Simulation summary

orthorhombic IrAg5 [Cmmm, orthorhombic]
functional: DFT (PBEsol)
conventional cell volume (12 atoms): 193.3 Å³

tetragonal Sr2In2O5 [I-42m, tetragonal]
functional: MACE-MPA-0 (machine-learned potential)
conventional cell volume: 301.6 Å³
number of atoms in the cell: 18

orthorhombic ordered Sn0.25Si0.75O2 [Pmmm, orthorhombic]
functional: r2SCAN meta-GGA
conventional cell volume (12 atoms): 106.9 Å³

cubic LuRuZn4 [F-43m, cubic]
functional: DFT (PBEsol)
conventional cell volume: 351.9 Å³
number of atoms in the cell: 24

Zr9W4B [P63/mmc]
functional: DFT-LDA
conventional cell volume: 527.2 Å³
number of formula units Z: 2

rhombohedral InGa3Al4P8 [R3m, rhombohedral]
functional: r2SCAN meta-GGA
conventional cell volume (hexagonal axes): 1011 Å³
number of formula units Z: 3

triclinic BiSbClF7 [P-1, triclinic]
functional: HSEsol
conventional cell volume: 439.6 Å³
number of formula units Z: 2

cubic SrSnO3 [Pm-3m, cubic]
functional: PET-MAD-S 1.6 (machine-learned potential)
conventional cell volume (5 atoms): 66.99 Å³

trigonal CaPdPO6 [P312, trigonal]
functional: TM
conventional cell volume: 103.2 Å³
number of atoms in the cell: 9

trigonal KZr18C9Br18 [P-3m1, trigonal]
functional: r2SCAN meta-GGA
conventional cell volume (46 atoms): 1101 Å³

tetragonal BaAuAl2Ge [I4mm, tetragonal]
functional: r2SCAN meta-GGA
conventional cell volume (10 atoms): 224.6 Å³

orthorhombic CoPSe [Pca21, orthorhombic]
functional: HSE06 hybrid DFT
conventional cell volume: 172.3 Å³
number of formula units Z: 4